With DFT (PBEsol), we obtain for Ti3Sr2O8 in #12 a cell volume (26 atoms) of 342.3 Å³.